r2SCAN meta-GGA predicts that V3O6(AsO4) (P-4m2) has an average screening contribution to the O 1s shift of 1.20 eV.